Within r²SCAN, Au6AgIn3 intermetallic [P21/m] is found to have a unit-cell volume of 403.6 Å³ and a number of formula units Z of 2. TmFe2B2 (thulium iron boride) [I4/mmm] was studied in r²SCAN, where its unit-cell volume equals 112.0 Å³ and its number of atoms in the cell equals 10. Within r²SCAN, Tc5Co intermetallic [Cmmm] is found to have a unit cell volume of 163.7 Å³ and a number of formula units Z of 2. BeAl6O10 [P21/c] was studied in r2SCAN+rVV10, where its unit-cell volume equals 1172 Å³ and its number of formula units Z equals 8. RbBaTaSe4 (rubidium barium tantalum selenide) [P21/m] was studied in r2SCAN+rVV10, where its unit cell volume (14 atoms) equals 471.8 Å³. Within PBEsol+D3(BJ), RbMgAs (rubidium magnesium arsenide) [P4/nmm] is found to have a volume of the conventional unit cell of 159.3 Å³ and a number of formula units Z of 2. GdCdGa [P-62m] was studied in r²SCAN, where its unit cell volume (9 atoms) equals 202.2 Å³. Within GGA-PBEsol, Ta2Nb3C4 (tantalum niobium carbide) [C2/m] is found to have a cell volume of 216.2 Å³, a number of formula units Z of 2 and a volume per atom of 12.01 Å³.